Computed values

r²SCAN+U, by a search for non-collinear orders gives CuFeSc2O5 (space group Pna21) a net magnetic moment (non-collinear calculation) of 0.00 μB per formula unit.